cubic LuCu6O8 [Fm-3m, No. 225] | DFT (r2SCAN) | unit cell volume 775.2 Å³ | number of formula units Z 4
trigonal Si3C [P-3m1, No. 164] | hybrid DFT (HSE06) | unit cell volume 117.2 Å³ | number of atoms in the cell 8